* zinc-blende Ge0.5Si0.5: the relaxation of a second structure type (r2SCAN) Eg (DFT, rock-salt phase) 0.00 eV